[GFN1-xTB (tight binding)] Ga3AlP4 (R3m, no. 160), [0001] axis strained uniaxially by -2.4%: strain energy per atom = 4.930 meV atom⁻¹, uniaxial stress σ (positive in tension) = -2.982 GPa
[r²SCAN+rVV10 shifted to the HSE06 gap] NaSbBr4 (C2/c, no. 15): static refractive index n(0) = 2.13, electronic part of the relative permittivity (εel) = 4.52, refractive index at 589 nm = 2.25, long-wavelength birefringence = 0.090, optical anisotropy Δn (589 nm) = 0.128, Abbe number Vd = 11
[HSE06] wurtzite gallium mononitride (P63mc, no. 186), Fe substituting for Ga complexed with O substituting for N: binding energy Eb for Fermi level at the valence band maximum (energy released on pairing) = 0.09 eV, binding energy Eb for Fermi level in the middle of the gap (energy released on pairing) = 0.09 eV, binding energy Eb for Fermi level at the conduction band minimum (energy released on pairing) = 0.91 eV, binding energy Eb for neutral pair from neutral constituents (energy released on pairing) = 1.35 eV
[r²SCAN with HSE06 band edges] Mg2C3 (Pnnm), C vacancy, site 4g at 0.21 0.88 0: ε(2+/+) − Ev = 0.88 eV, Ec − ε(2+/+) = 1.54 eV, ε(+/0) − Ev = 1.16 eV, Ec − ε(+/0) = 1.26 eV
[r2SCAN] YNiB4 (Pbam, no. 55): imaginary part of the dielectric constant due to interband transitions at 3 eV = 11, imaginary part of the dielectric constant due to interband transitions at 5 eV = 8.6
[HSE06 + SOC] YInS3 (P21/m, no. 11), free carriers (electrons): thermopower S with 1e+18 carriers/cm³ at 600 K = -567 uV/K, thermopower S with 1e+19 carriers/cm³ at 600 K = -370 uV/K, thermopower S with 1e+20 carriers/cm³ at 600 K = -184 uV/K, thermopower S with 1e+21 carriers/cm³ at 600 K = -61 uV/K
[r²SCAN+rVV10] Cs2ReO2S2 (C2/c): cesium 5p occupation number per atom = 6.0, VBM-referenced center of mass of the occupied Cs 5p partial DOS = -8.98 eV, rhenium 5d occupation number per atom = 4.5, VBM-referenced center of mass of the occupied Re 5d partial DOS = -5.61 eV, oxygen 2p occupation number per atom = 4.8, VBM-referenced center of mass of the occupied O 2p partial DOS = -5.27 eV
[r2SCAN] Er3GaS6 (Cmc21, no. 36): wavenumber ν̃ of the most intense IR line = 210 cm^-1, integrated intensity of the strongest infrared absorption band = 774 km/mol, IR intensity summed over all modes = 4067 km/mol, maximum polar LO phonon wavenumber = 387 cm^-1
[r²SCAN+rVV10] Cs3Fe2S4 (Pnma): largest spin magnetic moment in an atom-centered sphere = 3.36 Bohr magnetons, altermagnetic stabilisation energy, min E_other − min EAM = -3.0 meV per magnetic atom
[DD-RSH-CAM] β-Si3N4 (P63/m), Al on Si's site (remark: further charges may be stable): emission FWHM at room temperature for electron capture in charge state 0 = 0.73 eV
[r²SCAN + SOC] LTON (I212121, no. 24): undoped conductivity σ along lattice vector a divided by scattering time τ at 900 K = 0.00093 ×10¹⁸ per Ω m s, ratio of b-axis electrical conductivity to relaxation time at 900 K without doping = 0.0014 ×10¹⁸ per Ω m s, relaxation-time-normalized electrical conductivity of the undoped crystal parallel to the c axis at 900 K = 0.00030 ×10¹⁸ per Ω m s
[r2SCAN] Li3Al3SiO8 (R-3m, no. 166): average electron effective mass = 0.48 m_0